{"compound": "lithium tantalum oxide Li7TaO6", "space_group": "R3, rhombohedral", "system": "Cl incorporated on the O sublattice, Wyckoff position 9b at (0.06, 0.35, 0.93), most favourable chemical potential limit for the defect", "method": "r²SCAN with HSE06 band edges", "remark": "further charges may be stable", "defect formation energy at the valence band maximum (q = +1) [eV]": -2.12, "defect formation energy at the valence band maximum (q = 0) [eV]": 3.09, "defect formation energy at the valence band maximum (q = -1) [eV]": 9.91}